First-principles data

Calculations on PbTiSr2O6 [#123] with MACE-MPA-0 (machine-learned potential) yield a volume of the conventional unit cell of 139.3 Å³, a number of formula units Z of 1 and a volume per atom of 13.93 Å³.
Calculations on BiTiBaNaO6 [#216] with r2SCAN yield a volume of the conventional unit cell (Z = 4) of 530.6 Å³.
Calculations on PdBa2GeSi2 [#25] with optB88-vdW yield a volume of the conventional unit cell (Z = 1) of 158.6 Å³.
Calculations on AlBiPAs [#160] with MS-PBEl yield a volume of the conventional unit cell (hexagonal axes, Z = 6) of 667.9 Å³ and a volume per atom of 27.83 Å³.
Calculations on MgMnS2 [P-4m2] with AM05+U yield a volume of the conventional unit cell of 90.51 Å³, a number of formula units Z of 1 and a volume per atom of 22.63 Å³.
Calculations on Al2InP2N [#44] with r2SCAN yield a volume of the conventional unit cell (Z = 2) of 219.1 Å³.
With r2SCAN, we obtain for Mo2CuAl5 [P4/mmm] a volume of the conventional unit cell (8 atoms) of 116.0 Å³.
Calculations on diyttrium carbide (Y2C) [#63] with PET-OMAD-S (machine-learned potential) yield a volume of the conventional unit cell (Z = 4) of 271.7 Å³.